Compound & Space group & Case & Functional & Result \\
\hline
Y$_{2}$Ag$_{2}$ZrSnS$_{8}$ & C2/m, No. 12 & - & GGA-PBEsol & formation energy -1.2 eV per atom \\
Sr$_{4}$PdAg$_{3}$ & Pmm2, No. 25 & - & r²SCAN & elastic constant (C11) 47.6 GPa; elastic constant (C12) 26.2 GPa; elastic constant (C13) 21.3 GPa; elastic constant (C22) 54.0 GPa; elastic constant (C23) 25.7 GPa; elastic constant (C33) 49.4 GPa \\
YbAuGaAl2 & I4mm & - & r²SCAN & calculated band gap with spin-orbit coupling 0.00 eV \\
Mg$_{5}$P$_{8}$(10$\bar{1}$) surface & C2/m, No. 12 & - & r²SCAN & surface energy 0.7 J/m² \\
CdSiBi$_{2}$ & I$\bar{4}$2d, No. 122 & uniaxial strain ε = +1% along [100] & PET-OMat-S (machine-learned potential) & energy relative to the unstrained cell 0.258 meV/atom; uniaxial stress, positive in tension 0.219 GPa \\
InSbSe & Cm, No. 8 & - & r²SCAN+rVV10 & energy above hull 31 meV/atom; cohesive energy 3.12 eV/atom; density 5.93 g/cm³; formation energy with spin-orbit coupling -0.404 eV/atom \\
NiAgSn$_{8}$ & C222, No. 21 & - & GGA-PBEsol & density of states within about 0.2 eV of the Fermi level 0.409 states/eV per atom; shear modulus (Hill average) 22.58 GPa; Young's modulus (Hill average) 60.42 GPa; Poisson's ratio (Hill average) 0.338; longitudinal speed of sound in a polycrystal 3.428 km/s; transverse speed of sound in a polycrystal 1.695 km/s \\
D019 WIr3 & P63/mmc & at 300 K & r²SCAN & median free path (heat carriers) 38 nm; median speed (heat carriers) 1.6 km/s; median lifetime (heat carriers) 25 ps \\